- Zn5Al2S8 [I-4m2, tetragonal], electrons in the conduction band: HSE06 + SOC Seebeck coefficient α for a doping density of 1e+18/cm³ at 300 K -308 μV K⁻¹, Seebeck coefficient α for a doping density of 1e+19/cm³ at 300 K -132 μV K⁻¹, Seebeck coefficient α for a doping density of 1e+20/cm³ at 300 K -38 μV K⁻¹
- K3AuGe4 [Pmmn, orthorhombic], electrons in the conduction band: r2SCAN + SOC (remark: The undoped crystal's own electrons and holes change the coefficient by 10 μV/K or more up to 10¹⁹ per cm³ at 900 K, and the second set's often at heavier doping and lower temperature too. Those values hang on the gap, and on giving electrons and holes the same relaxation time. r2SCAN usually makes a gap too narrow. HSE06 gives these bands a gap of 1.13 eV) Seebeck coefficient α for a doping density of 1e+18/cm³ at 300 K -504 μV K⁻¹, Seebeck coefficient α for a doping density of 1e+19/cm³ at 300 K -310 μV K⁻¹, Seebeck coefficient α for a doping density of 1e+20/cm³ at 300 K -144 μV K⁻¹, Seebeck coefficient α for a doping density of 1e+21/cm³ at 300 K -39 μV K⁻¹
- BaMg2O3 [Immm, orthorhombic], electrons in the conduction band: HSE06 + SOC Seebeck coefficient α for a doping density of 1e+18/cm³ at 300 K -423 μV K⁻¹, Seebeck coefficient α for a doping density of 1e+19/cm³ at 300 K -231 μV K⁻¹, Seebeck coefficient α for a doping density of 1e+20/cm³ at 300 K -81 μV K⁻¹, Seebeck coefficient α for a doping density of 1e+21/cm³ at 300 K -27 μV K⁻¹
- NASICON-type CdZr4(PO4)6, electrons in the conduction band: r2SCAN + SOC (remark: The electrons are so heavy that they may hop rather than move in bands, which the calculation assumes) Seebeck coefficient α for a doping density of 1e+18/cm³ at 300 K -724 μV K⁻¹, Seebeck coefficient α for a doping density of 1e+19/cm³ at 300 K -526 μV K⁻¹, Seebeck coefficient α for a doping density of 1e+20/cm³ at 300 K -326 μV K⁻¹
- Zn2Si2AsP3 [C2], electrons: HSE06 + SOC Seebeck coefficient α for a doping density of 1e+18/cm³ at 300 K -463 μV K⁻¹, Seebeck coefficient α for a doping density of 1e+19/cm³ at 300 K -273 μV K⁻¹, Seebeck coefficient α for a doping density of 1e+20/cm³ at 300 K -117 μV K⁻¹, Seebeck coefficient α for a doping density of 1e+21/cm³ at 300 K -33 μV K⁻¹
- Zr2FePdSb2 [I-42d], electrons: HSE06 + SOC Seebeck coefficient α for a doping density of 1e+18/cm³ at 300 K -525 μV K⁻¹, Seebeck coefficient α for a doping density of 1e+19/cm³ at 300 K -329 μV K⁻¹, Seebeck coefficient α for a doping density of 1e+20/cm³ at 300 K -151 μV K⁻¹, Seebeck coefficient α for a doping density of 1e+21/cm³ at 300 K -48 μV K⁻¹
- Ba3In2P4 [C2/c, monoclinic], p-type transport: r2SCAN + SOC Seebeck coefficient α for a doping density of 1e+18/cm³ at 300 K 442 μV K⁻¹, Seebeck coefficient α for a doping density of 1e+19/cm³ at 300 K 250 μV K⁻¹, Seebeck coefficient α for a doping density of 1e+20/cm³ at 300 K 99 μV K⁻¹, Seebeck coefficient α for a doping density of 1e+21/cm³ at 300 K 37 μV K⁻¹
- α-PbO2-type magnesium difluoride, p-type transport: HSE06 + SOC (remark: The holes are so heavy that they may hop rather than move in bands, which the calculation assumes) Seebeck coefficient α for a doping density of 1e+18/cm³ at 300 K 778 μV K⁻¹, Seebeck coefficient α for a doping density of 1e+19/cm³ at 300 K 580 μV K⁻¹, Seebeck coefficient α for a doping density of 1e+20/cm³ at 300 K 385 μV K⁻¹, Seebeck coefficient α for a doping density of 1e+21/cm³ at 300 K 213 μV K⁻¹